First-principles data

[RPBE] Ni3S4 (Fd-3m): net magnetic moment = 0.00 μB per formula unit
[DFT-r2SCAN] SrGaSn (P63/mmc): net magnetic moment = 0.00 μB per formula unit
[DFT-PBE] MnRh4Al3 (Im-3m): net magnetic moment = 0.00 μB per formula unit
[r²SCAN+rVV10] BaGeH (Cmcm): net magnetic moment = 0.00 μB per formula unit
[r²SCAN+rVV10] LiAlSiTe2Se2 (C2): net magnetic moment = 0.00 μB per formula unit
[DFT-PBE] BaLu2F8 (I-4m2): net magnetic moment = 0.00 μB per formula unit
[DFT (LDA)] GdBi2O4Br (P4/mmm) (remark: other calculations of this phase find no net moment): net magnetic moment = 7.00 μB per formula unit
[HSEsol] SbNiO3 (R3): net magnetic moment = 0.00 μB per formula unit
[r²SCAN+rVV10] CrPS₄ (No. 12): net magnetic moment = 0.00 μB per formula unit
[DFT-r2SCAN] CsRh₂As₂ (No. 139): net magnetic moment = 0.00 μB per formula unit
[DFT-r2SCAN] TiNbVSn (No. 216): net magnetic moment = 0.00 μB per formula unit
[r²SCAN+rVV10] Cs₃Rb₃Sr₄Nb₂O₁₂ (No. 12): net magnetic moment = 0.00 μB per formula unit
[r²SCAN+rVV10] InV4Te8 (F-43m): net magnetic moment = 7.00 μB per formula unit
[r²SCAN+rVV10] CsRbNa₂TiO₄ (No. 46): net magnetic moment = 0.00 μB per formula unit
[DFT-r2SCAN] K₂SrNiN₆O₁₂ (No. 202): net magnetic moment = 2.00 μB per formula unit
[DFT-r2SCAN] BaIn₂RuO₆ (No. 146) (remark: the magnetic order is undecided): net magnetic moment = 0.42 μB per formula unit